Calculated properties

According to r2SCAN+rVV10, amorphous In5Ge9Sb23Se63 (remark: a learned potential made the glass) has a phonon heat capacity C_v(500 K) in the harmonic approximation of 0.273 kJ/(kg K) and a phonon heat capacity C_v(600 K) in the harmonic approximation of 0.274 kJ/(kg K).

At the r2SCAN+rVV10 level, amorphous (SiO2)0.639(B2O3)0.231(P2O5)0.129 (remark: a learned potential made the glass) shows a phonon heat capacity C_v(500 K) in the harmonic approximation of 1.03 kJ/(kg K) and a phonon heat capacity C_v(600 K) in the harmonic approximation of 1.10 kJ/(kg K).

According to r2SCAN+rVV10, amorphous Sn54Ga23In14Zn9 oxide (remark: a learned potential made the glass) has a phonon heat capacity C_v(500 K) in the harmonic approximation of 0.468 kJ/(kg K) and a phonon heat capacity C_v(600 K) in the harmonic approximation of 0.484 kJ/(kg K).

At the r2SCAN+rVV10 level, amorphous (In2O3)0.681(MgO)0.319 (remark: a learned potential made the glass) shows a phonon heat capacity C_v(500 K) in the harmonic approximation of 0.455 kJ/(kg K) and a phonon heat capacity C_v(600 K) in the harmonic approximation of 0.468 kJ/(kg K).

At the r2SCAN+rVV10 level, amorphous (HfO2)0.505(SiO2)0.263(ZrO2)0.179(Al2O3)0.053 (remark: a learned potential made the glass) shows a phonon heat capacity C_v(500 K) in the harmonic approximation of 0.445 kJ/(kg K) and a phonon heat capacity C_v(600 K) in the harmonic approximation of 0.464 kJ/(kg K).

At the DFT-r2SCAN level, amorphous Fe64Co18B10P8 (remark: a learned potential made the glass) shows a phonon heat capacity C_v(100 K) in the harmonic approximation of 0.239 kJ/(kg K), a phonon heat capacity C_v(150 K) in the harmonic approximation of 0.336 kJ/(kg K), a phonon heat capacity C_v(200 K) in the harmonic approximation of 0.390 kJ/(kg K), a phonon heat capacity C_v(250 K) in the harmonic approximation of 0.423 kJ/(kg K), a phonon heat capacity C_v(300 K) in the harmonic approximation of 0.443 kJ/(kg K) and a phonon heat capacity C_v(400 K) in the harmonic approximation of 0.466 kJ/(kg K).

According to r2SCAN+rVV10, amorphous As30Te20Se50 (at.%) (remark: a learned potential made the glass) has a phonon heat capacity C_v(500 K) in the harmonic approximation of 0.281 kJ/(kg K) and a phonon heat capacity C_v(600 K) in the harmonic approximation of 0.282 kJ/(kg K).

At the r2SCAN+rVV10 level, amorphous (SiO2)0.421(CaO)0.409(Al2O3)0.17 (remark: a learned potential made the glass) shows a phonon heat capacity C_v(100 K) in the harmonic approximation of 0.283 kJ/(kg K), a phonon heat capacity C_v(150 K) in the harmonic approximation of 0.440 kJ/(kg K), a phonon heat capacity C_v(200 K) in the harmonic approximation of 0.565 kJ/(kg K), a phonon heat capacity C_v(250 K) in the harmonic approximation of 0.665 kJ/(kg K), a phonon heat capacity C_v(300 K) in the harmonic approximation of 0.744 kJ/(kg K) and a phonon heat capacity C_v(400 K) in the harmonic approximation of 0.858 kJ/(kg K).